Calculated properties

Co1 Mn1 Ru1 V1 (space group F-43m) | PET-OMat-S (machine-learned potential) | cell volume 203.4 Å³ | number of atoms in the cell 16 | volume per atom 12.71 Å³
epsilon-Ag3Sn | GGA-PBEsol | cell volume (Z = 2) 145.3 Å³
MoZrNbN2 (space group R3m) | r²SCAN | cell volume (hexagonal axes) 189.0 Å³ | number of formula units Z 3
LaIr2Sn2 (space group I4/mmm) | r²SCAN | cell volume (10 atoms) 221.1 Å³
Ge1 Na1 Nd3 S7 (space group P6_3) | r²SCAN | cell volume (24 atoms) 535.2 Å³ | volume per atom 22.30 Å³
Zr5NiZn4 (space group P4/mmm) | r²SCAN | cell volume (Z = 1) 179.3 Å³
Nb2 Pd1 Sn2 (space group Pbcm) | GGA-PBEsol | cell volume 1530 Å³ | number of atoms in the cell 80
gallium bismuthide (space group P2/m) | GGA-PBEsol | cell volume (2 atoms) 50.08 Å³
Ag1 Al1 Y1 (space group C2/m) | SCAN+rVV10 | cell volume (12 atoms) 251.7 Å³ | volume per atom 20.97 Å³
Ce1 P2 S7 Tl2 (space group P2_1/c) | optB86b-vdW | cell volume (48 atoms) 1202 Å³
BiZnO2Cl (space group Pmmn) | r²SCAN+D4 | cell volume 172.7 Å³ | number of formula units Z 2
Ir4 Ni3 V2 (space group C2/m) | r²SCAN | cell volume (18 atoms) 229.5 Å³ | volume per atom 12.75 Å³